DFT results

Crystal; Space group; Method; net magnetization [μB/atom]
thorium ditelluride (ThTe2); P-62m; r2SCAN+rVV10; 0.0
AsAuLi2; Cmcm; r2SCAN; 0.0
As2Cs4Zn; R-3m; r2SCAN; 0.0
NiSn2; Fm-3m; r2SCAN; 0.0
Ac3As5Hf; P-62m; r2SCAN; 0.0
KAlO2; Ima2; r2SCAN; 0.0
MnO20Ta2Ti7; Cmmm; r2SCAN+U; 0.0
BeCl4Eu; I41/amd; r2SCAN; 1.2
As2CoCuMn2; I-42d; r2SCAN; 1.3
AuClSe; P21/c; r2SCAN+D4; 0.0
Na3B7O12; I-43d; r2SCAN; 0.0
InLuMg2Te5; P3m1; r2SCAN+rVV10; 0.0
B2N2Zn; P-3m1; r2SCAN+rVV10; 0.0
chromium orthoborate (CrBO3); R-3c; PBE; 0.0
tantalum dinitride (TaN2); C2/m; r2SCAN; 0.0
Be4Na10O17Si4; P-43m; r2SCAN; 0.0